r2SCAN gives K2Mg[B6O7(OH)6]2·4H2O (space group P-1) an energy above hull of 0.0 meV/atom, a cohesive energy of 5.14 eV/atom and a density of 2.05 g/cm³.
r²SCAN+rVV10 predicts that C16H12Cl2F2N2 (space group P21/c) has an energy above hull of 338 meV/atom, a cohesive energy of 4.99 eV/atom and a density of 1.62 g/cm³.
r²SCAN+rVV10 gives Zr3SeCl7 (space group P3m1) an energy above hull of 3 meV/atom, a cohesive energy of 4.75 eV/atom and a density of 3.56 g/cm³.
r²SCAN+rVV10 gives BiSbSeBr (space group R-3m) an energy above hull of 24 meV/atom, a cohesive energy of 2.83 eV/atom, a density of 6.26 g/cm³ and a formation energy with spin-orbit coupling of -0.385 eV/atom.
r²SCAN+U predicts that manganese(II) hexafluoroarsenate (Mn(AsF6)2) (space group I-42d) has an energy above hull of 0.0 meV/atom and a density of 3.34 g/cm³.
r²SCAN+rVV10 gives Fr3Cd2Cl7 (space group I4/mmm) an energy above hull of 0.0 meV/atom, a density of 4.97 g/cm³ and a formation energy with spin-orbit coupling of -1.915 eV/atom.
r²SCAN+rVV10 gives RbNbTe2 (space group P-6m2) an energy above hull of 71 meV/atom, a cohesive energy of 3.93 eV/atom, a density of 6.19 g/cm³ and a formation energy with spin-orbit coupling of -0.766 eV/atom.
r²SCAN+rVV10 gives Li4Np3Se8 (space group R-3m) an energy above hull of 74 meV/atom, a cohesive energy of 4.34 eV/atom, a density of 5.88 g/cm³ and a formation energy with spin-orbit coupling of -1.470 eV/atom.
r2SCAN predicts that PbAl4O7 (space group Pmn21) has an energy above hull of 56 meV/atom, a cohesive energy of 6.00 eV/atom, a density of 4.37 g/cm³ and a formation energy with spin-orbit coupling of -2.883 eV/atom.
r²SCAN+rVV10 gives Cs3Ge2Br3Cl4 (space group Imm2) an energy above hull of 18 meV/atom, a cohesive energy of 3.24 eV/atom and a density of 3.75 g/cm³.
r²SCAN+U+rVV10 predicts that AgMn5Cl12 (space group C2/m) has an energy above hull of 11 meV/atom and a density of 3.26 g/cm³.
r²SCAN+rVV10 predicts that C16H11F3O (space group P-1) has an energy above hull of 254 meV/atom, a cohesive energy of 5.23 eV/atom and a density of 1.54 g/cm³.
r²SCAN+rVV10 gives BaGdAuSe3 (space group Cmcm) an energy above hull of 3 meV/atom, a cohesive energy of 4.82 eV/atom, a density of 7.56 g/cm³ and a formation energy with spin-orbit coupling of -1.740 eV/atom.
r2SCAN predicts that ordered Cs0.5K0.5ClO4 (space group R-3m) has an energy above hull of 21 meV/atom, a cohesive energy of 2.98 eV/atom and a density of 2.99 g/cm³.
r²SCAN+rVV10 gives RbNaPoCl6 (space group P312) an energy above hull of 28 meV/atom, a cohesive energy of 2.90 eV/atom, a density of 3.00 g/cm³ and a formation energy with spin-orbit coupling of -1.472 eV/atom.
r²SCAN+U gives Mn3CrO6 (space group R-3) an energy above hull of 67 meV/atom and a density of 5.06 g/cm³.
r²SCAN+rVV10 predicts that Cs2TiSeS2 (space group Cmcm) has an energy above hull of 0.0 meV/atom, a cohesive energy of 4.19 eV/atom and a density of 4.01 g/cm³.
r2SCAN gives NaNiIO6 (space group P312) an energy above hull of 0.0 meV/atom, a cohesive energy of 3.51 eV/atom, a density of 4.62 g/cm³ and a formation energy with spin-orbit coupling of -0.830 eV/atom.
r²SCAN+rVV10 predicts that RbGeH2 (space group C2) has an energy above hull of 23 meV/atom, a cohesive energy of 2.58 eV/atom and a density of 2.80 g/cm³.
r2SCAN gives CeRuS3 (space group Pnma) an energy above hull of 88 meV/atom, a cohesive energy of 5.27 eV/atom and a density of 6.04 g/cm³.
r²SCAN+rVV10 gives ordered NaMg0.5Zn0.5Sb (space group Ibam) an energy above hull of 9 meV/atom, a cohesive energy of 2.41 eV/atom, a density of 4.13 g/cm³ and a formation energy with spin-orbit coupling of -0.513 eV/atom.
r2SCAN predicts that SrY2Si3O10 (space group P21/m) has an energy above hull of 9 meV/atom, a cohesive energy of 6.71 eV/atom and a density of 4.01 g/cm³.
r2SCAN predicts that sodium tetrafluoroberyllate (Na2BeF4) (space group P21/c) has an energy above hull of 0.0 meV/atom, a cohesive energy of 4.60 eV/atom and a density of 2.57 g/cm³. Measurements on it find a density of 2.477 g/cm³ (γ', monoclinic, 293 K, pycnometry).
r2SCAN predicts that CuTaSe3 (space group Pnma) has an energy above hull of 0.0 meV/atom, a cohesive energy of 4.61 eV/atom, a density of 7.12 g/cm³ and a formation energy with spin-orbit coupling of -0.717 eV/atom.
r2SCAN gives SrNi4P6 (space group C2/c) an energy above hull of 82 meV/atom, a cohesive energy of 4.27 eV/atom and a density of 5.19 g/cm³.
r2SCAN predicts that Ba2ScHO3 (space group I4mm) has an energy above hull of 12 meV/atom, a cohesive energy of 5.50 eV/atom and a density of 5.22 g/cm³.
r2SCAN gives AgB3O5 (space group Pna21) an energy above hull of 7 meV/atom, a cohesive energy of 6.14 eV/atom and a density of 4.39 g/cm³.
r²SCAN+rVV10 predicts that BeGeBr4 (space group Cmcm) has an energy above hull of 60 meV/atom, a cohesive energy of 3.10 eV/atom and a density of 3.89 g/cm³.
r²SCAN+rVV10 predicts that Tl3NbSe4 (space group Pmn21) has an energy above hull of 81 meV/atom, a cohesive energy of 3.68 eV/atom, a density of 6.24 g/cm³ and a formation energy with spin-orbit coupling of -0.546 eV/atom.
r2SCAN gives NdMnAsO (space group P4/nmm) (remark: 4f levels left out) an energy above hull of 0.0 meV/atom, a density of 6.50 g/cm³ and a net moment without 4f moments of 0.00 μB per formula unit.
r2SCAN gives Ca3BiO3Cl3 (space group Pnma) an energy above hull of 0.0 meV/atom, a cohesive energy of 4.70 eV/atom, a density of 4.03 g/cm³ and a formation energy with spin-orbit coupling of -2.568 eV/atom.
r²SCAN+rVV10 predicts that K2NaLuP2 (space group Ibam) has an energy above hull of 1 meV/atom, a cohesive energy of 3.32 eV/atom and a density of 3.30 g/cm³.